compound, space group, method, result
Fe₃CoSi₄, "P3, #143", r2SCAN, unit cell volume (Z = 3) 259.4 Å³
Ce₃Ta₂N₆, "I4/mmm, #139", r2SCAN, unit cell volume 322.1 Å³; number of atoms in the cell 22; volume per atom 14.64 Å³
CoGa2Al2, P4mm, r2SCAN, unit cell volume (Z = 1) 84.45 Å³
MgPd2Ag, Fm-3m, PBEsol, unit cell volume (Z = 4) 248.2 Å³; volume per atom 15.51 Å³
Be₅STe₄, "Imm2, #44", HSE12s, unit cell volume 410.7 Å³; number of formula units Z 2; volume per atom 20.53 Å³
YPdPtAl, "P3̄m1, #164", r2SCAN, unit cell volume 149.4 Å³; number of atoms in the cell 8; volume per atom 18.68 Å³
HfTa₂C₂Si, "P3m1, #156", PBE, unit cell volume (6 atoms) 82.18 Å³
RbBrClF, "P2₁/m, #11", r²SCAN+rVV10, unit cell volume 201.0 Å³; number of formula units Z 2
BaPd₅, "P6/mmm, #191", PET-OMAD-S (machine-learned potential), unit cell volume (Z = 1) 112.7 Å³
BaCaTiSnO₆, "F4̄3m, #216", LDA, unit cell volume (40 atoms) 495.2 Å³; volume per atom 12.38 Å³
Cd₄Mg₃ZnTe₈, "I4̄m2, #119", PBE, unit cell volume (32 atoms) 1131 Å³
MnV₄PtC₂, "Immm, #71", r2SCAN, unit cell volume 176.8 Å³; number of atoms in the cell 16; volume per atom 11.05 Å³
Pb₂Sn₂SeSTe₂, "Pmm2, #25", SG4, unit cell volume 231.3 Å³; number of formula units Z 1
Pt₃Cu₂Ge, "Cmmm, #65", r2SCAN, unit cell volume (Z = 2) 166.9 Å³
TiGe, "P6₃/mmc, #194", LDA, unit cell volume 81.02 Å³; number of formula units Z 2
Ag2Au5Zn4, P-1, r2SCAN, unit cell volume (11 atoms) 190.5 Å³